compound  symmetry  method  result
GeSb3  R-3m  optB86b-vdW  volume of the unit cell (hexagonal axes) 682.8 Å³; number of atoms in the cell 24
W3MoS5Se3  P3m1  HSE06+D3(BJ)  cell volume 210.3 Å³; number of formula units Z 1
Sb3Ga3N4As2  P3m1  DFT-LDA  unit cell volume 218.9 Å³; number of atoms in the cell 12; volume per atom 18.24 Å³
Ti4BN3  Pm-3m  DFT-LDA  unit cell volume (8 atoms) 75.69 Å³